Calculated properties

formula & space group & theory & result & measured \\
\hline
Cu3SeS2 & Imm2 & r2SCAN, harmonic, at constant volume & harmonic phonon specific heat C_ph at 298 K using the r2SCAN functional 138.0 J/(mol K) & - \\
Ti-Al compound TiAl & P-6m2 & DFT (PBEsol) & softest optical mode frequency at q = 0 (negative if unstable) 183.0 cm^-1; average linear thermal expansion coefficient at room temperature 10.28 ppm/K; in-plane (⊥ c) coefficient of linear thermal expansion at room temperature 14.34 ppm/K; linear thermal expansion coefficient parallel to the c axis at room temperature 2.169 ppm/K; mean Gruneisen parameter ⟨γ⟩ (300 K) 1.422; molar heat capacity at constant pressure and 300 K 47.62 J/(mol K) & TiAl (L1_0, P4/mmm): linear thermal expansion coefficient = 11 10⁻⁶/K; TiAl (P4/mmm): linear thermal expansion coefficient = 11.43 10⁻⁶/K (293 to 1343 K), linear thermal expansion coefficient = 11 10⁻⁶/K (296 to 1273 K), heat capacity = 49.24 J/(mol K) (298 K) \\